First-principles data

We ran r2SCAN meta-GGA on Cu3MnS4 (P-43m) (remark: the magnetic order is undecided) and found that its net magnetic moment per formula unit is 0.00 μB.

When LaAgV2O6 (P4/mmm) is calculated with WC (remark: another spin order may be lower), the net magnetic moment per formula unit is 1.60 μB.